Computed values

| Formula | Symmetry | Case | Functional | Remark | Result | lab value |
|---|---|---|---|---|---|---|
| Fe2TiSi | Fm-3m | C on Si's site, in the growth that favours it most | r2SCAN with HSE06 band edges | - | formation energy in the 0 charge state with the Fermi level at the valence band maximum 4.93 eV | - |
| C2H4AgN5O5 | Cc | holes | HSE06 + spin-orbit coupling | The holes are so heavy that they may hop rather than move in bands, which the calculation assumes | thermoelectric power (TEP) at 600 K with doping of 1e+18 per cubic centimetre 793 uV/K; thermoelectric power (TEP) at 600 K with doping of 1e+19 per cubic centimetre 595 uV/K; thermoelectric power (TEP) at 600 K with doping of 1e+20 per cubic centimetre 397 uV/K; thermoelectric power (TEP) at 600 K with doping of 1e+21 per cubic centimetre 199 uV/K | - |
| orthorhombic tungsten mononitride | #62 | - | r²SCAN | - | W 5d electron count per atom (filled states) 4.3; centre of gravity of the occupied W 5d states with respect to the Fermi energy -4.24 eV; N 2p electron count per atom (filled states) 4.1; centre of gravity of the occupied N 2p states with respect to the Fermi energy -6.45 eV | - |
| tetragonal HfSH₂ | #107 | on the lattice of HfSeH2 | LDA+SOC | - | theoretical minimum direct band gap 0.711 eV | - |
| Pb₀.₈₆₇Cd₀.₁₃₃S | #225 | random mixed crystal | r2SCAN+rVV10 | - | heat of mixing 12.2 meV atom⁻¹; solid-solution interaction parameter W 0.211 eV per shared site; mass density 7.41 g/cm³; excess volume over the linear Vegard interpolation between end members 0.3 % | - |
| monoclinic Re₃Pr₂B₆ | #15 | - | r²SCAN | - | average Bader volume of Pr 17.4 Å³; average Bader volume of Re 16.2 Å³; average Bader volume of B 9.2 Å³ | - |
| triclinic W₇Mo₂Nb₁₂Hf₇C₂₁ | #1 | close pair | PBEsol | - | density of states within about 0.4 eV of the Fermi energy 0.319 states/eV per atom | - |
| Co2TiSi | Fm-3m | (111) surface, ending in Ti over Co | r²SCAN | - | work function Φ 2.88 eV | - |
| α-quartz silicon(IV) oxide | #154 | fluorine atom occupying an oxygen lattice site adjacent to an oxygen-site vacancy | HSE06 | F_O–v_O(+3) may not be converged | (3+/+) charge transition level above the VBM 1.94 eV; (3+/+) charge transition level below the CBM 5.84 eV | - |
| cubic NbSn₃N | #221 | - | MS0 | - | theoretical E_g 0.00 eV | - |
| monoclinic OsBiSr₂O₆ | #12 | - | r²SCAN | - | hole eff. mass (6° from ab-plane normal) 1.8 m_e; hole effective mass at 6 degrees from the crystallographic a direction 3.5 m_e; m*_h,b 4.0 m_e | - |
| rhombohedral Al₂Ag₄MgSr | #166 | - | r²SCAN | - | average Bader volume of Sr 20.6 Å³; average Bader volume of Mg 5.7 Å³; average Bader volume of Ag 26.8 Å³; average Bader volume of Al 15.7 Å³ | - |
| monoclinic ZnSbN | #8 | (001) surface, Sb-terminated, with Zn, Zn, Sb and N beneath | r2SCAN+rVV10 | - | work function Φ 4.73 eV | - |
| monoclinic ZnCaF₄ | #14 | - | r2SCAN shifted to the HSE06 gap | - | long-wavelength index of refraction 1.49; ε_inf 2.21; refractive index at 589 nm 1.49; long-wavelength birefringence 0.009; double refraction for 589 nm light 0.009; constringence 96 | ZnCaF4 (I41/a): refractive index = 1.465 (at 589 nm, middle principal value) |
| trigonal Sc₂Ge₂S₅ | #164 | - | HSE06 | - | theoretical E_g 1.30 eV | - |
| tetragonal CuNa₂KO₂ | #107 | - | r²SCAN | - | E(VB) − E(VB−1) 0.00 eV | - |
| CsHoHgTe3 | Cmcm | - | r2SCAN+rVV10 shifted to the HSE06 gap | - | RI at 589 nm (along a) 3.08; n_b(589 nm) 2.86; index of refraction for c-polarized light (589 nm) 3.24 | - |
| rhombohedral AuNi₄ | #166 | at 4 GPa | r²SCAN | - | theoretical E_g 0.00 eV | - |
| La2ScPt4Al3 | P-4m2 | - | r²SCAN | - | real part of the relative permittivity at 633 nm -2.0; absorptive part ε_2 of the complex permittivity for 633 nm light 14 | - |
| wurtz-kesterite ZnAg₂SiS₄ | - | - | r²SCAN | - | occupied S 3p band center relative to the valence band maximum -3.07 eV | - |
| alpha-quartz-type FePO4 | P3121 | - | HSE06 | - | ε_inf 2.99; index of refraction 1.73; Δn 0.044; reflectance in the transparent region below the gap 0.071; α_e 7.91 Å³ per formula unit | FePO4 (heterosite, Pnma): refractive index = 1.86 (at 589 nm, least principal value, natural mineral, may contain Mn) |
| orthorhombic AuY | #63 | - | r²SCAN | - | phonon free energy at 50 K 18 meV atom⁻¹; phonon free energy at 100 K 11 meV atom⁻¹; phonon free energy at 200 K -19 meV atom⁻¹; phonon free energy at 298 K -59 meV atom⁻¹; phonon free energy at 600 K -229 meV atom⁻¹; phonon free energy at 1000 K -515 meV atom⁻¹ | - |
| orthorhombic WV₂Nb₂ | #63 | - | r²SCAN | - | fractional change in magnetic moment per fractional change in volume 15.2; bulk modulus B 180 GPa | - |
| orthorhombic C₃H₆MnN₄O₄ | #29 | (110) surface, H-terminated, with H₃O beneath | r2SCAN+rVV10 | - | local moment on the manganese atoms nearest the surface 4.14 μB | - |